DFT results

| formula | symmetry | functional | remark | result |
|---|---|---|---|---|
| triclinic Li₂Ca₂BrCl₅ | P1 | AM05 | - | unit-cell volume 236.7 Å³; number of atoms in the cell 10 |
| Cd2PI | P3m1 | PET-OMAD-S (machine-learned potential) | - | unit-cell volume (4 atoms) 123.8 Å³; volume per atom 30.94 Å³ |
| Re4S4TeSe3 | R3m | vdW-DF3-opt1 | - | unit-cell volume (hexagonal axes) 695.5 Å³; number of formula units Z 3 |
| tetragonal BaTa₃Zn₅ | I4/mmm | r2SCAN | - | unit-cell volume (36 atoms) 716.8 Å³; volume per atom 19.91 Å³ |
| orthorhombic silver aluminum ditelluride (AgAlTe₂) | Fdd2 | PBEsol | doubtful: it relaxed to a cell whose proportions differ from the given one's by over 8% | unit-cell volume (32 atoms) 957.2 Å³; volume per atom 29.91 Å³ |
| orthorhombic GePtS₂Se₂ | Imm2 | PBEsol | - | unit-cell volume (Z = 4) 504.9 Å³ |
| In3GaTe6 | R3 | PBEsol | - | unit-cell volume (hexagonal axes) 922.6 Å³; number of atoms in the cell 30 |
| monoclinic ordered GeTe₀.₅S₁.₅ | C2 | MACE-MPA-0 (machine-learned potential) | - | unit-cell volume (12 atoms) 336.4 Å³ |
| CaRh4Si3 | P4/mmm | r2SCAN | - | unit-cell volume 125.9 Å³; number of formula units Z 1 |
| tetragonal ZrOTe | P4/nmm | HSE06+D3 | - | unit-cell volume 118.7 Å³; number of formula units Z 2 |
| tetragonal Cu₆TaVTe₈ | P4̄m2 | MACE-MPA-0 (machine-learned potential) | - | unit-cell volume 432.6 Å³; number of formula units Z 1 |
| monoclinic RbCuZrTe₃ | P2₁/m | r2SCAN | - | unit-cell volume (12 atoms) 389.3 Å³ |
| Al2TaNbS8 | Immm | HISS+SOC | - | unit-cell volume (24 atoms) 477.1 Å³ |
| tetragonal Mg₃In₄ | I4/mmm | r2SCAN | - | unit-cell volume 335.4 Å³; number of atoms in the cell 14 |
| K2Mo3ReO12 | Fmmm | r2SCAN | - | unit-cell volume (72 atoms) 909.4 Å³; volume per atom 12.63 Å³ |
| trigonal InGaAsSb | P3m1 | PBE | - | unit-cell volume 119.3 Å³; number of formula units Z 1 |